Compound	Space group	Case	Method	Remark	Result
La4ScTe5	#139	-	r2SCAN+rVV10	-	reflectance (450 nm) 21 %; reflectance (550 nm) 17 %; reflectance (633 nm) 18 %; reflectance (650 nm) 19 %
ordered GeTe0.75Se0.25	#160	-	r2SCAN+rVV10	-	energy above hull 47 meV/atom; cohesive energy 3.37 eV/atom; density 5.92 g/cm³; formation energy with spin-orbit coupling -0.060 eV/atom
(0 0 1) FeAl3 surface	#136	no spin	r2SCAN	may be polar	surface energy 2.06 J/m2
corundum-type In2O3	#167	-	PBEsol	doubtful	static permittivity 13.2